Simulation summary

compound, space group, method, states at the Fermi level [per eV per atom]
C₂₀H₂₀F₆O₄PS₈, P1̄, r2SCAN+rVV10, 0.060
YPtP, P-6m2, r2SCAN, 0.36
Ba₃Rh₂Zn, P2₁/c, r2SCAN, 0.33
Ni₂₁Sb₂P₆, Fm3̄m, r2SCAN, 0.52